[DFT-r2SCAN] IrTe2 (C2/m): energy of the highest-frequency phonon mode = 26 meV
[PBEsol + spin-orbit coupling] TiTaC2 (R-3m): energy of the highest-frequency phonon mode = 90 meV
[DFT-r2SCAN] SrPdSi3 (I4mm): energy of the highest-frequency phonon mode = 44 meV
[DFT-PBEsol] HoVB4 (Pbam): energy of the highest-frequency phonon mode = 110 meV